r2SCAN+rVV10 run on Ba2GePt (R3m) finished: elastic stiffness constant C11 = 54.6 GPa, elastic stiffness constant C12 = 26.0 GPa, elastic stiffness constant C13 = 4.3 GPa, elastic stiffness constant C33 = 22.3 GPa, elastic stiffness constant C44 = 1.6 GPa, elastic stiffness constant C14 = 0.9 GPa